orthorhombic SnNiCu2 in Pmmn by r2SCAN meta-GGA → average Bader charge of Cu -0.06 e, average Bader charge of Ni -0.25 e, average Bader charge of Sn 0.36 e
tetragonal Ga5PdCo4 in P4/mmm by r2SCAN meta-GGA → net magnetization 0.00 Bohr magnetons per atom